Computed values

r2SCAN+U predicts that NiFeGaO4 (space group Imma) has a maximum local moment m_max of 3.78 μB, a μ_0M of 0.49 T and an energy of the lowest non-ferromagnetic order relative to the ferromagnetic state of -111 meV per magnetic atom.